Task: estimate the r²SCAN+rVV10 result for InPS4 (I-4).
Answer: magnetic moment 0.00 μB per formula unit

Q: What does r²SCAN+U give for TaMoO5 (C2/c) (remark: the magnetic order is undecided)?
A: The total magnetic moment per formula unit is 1.00 μB.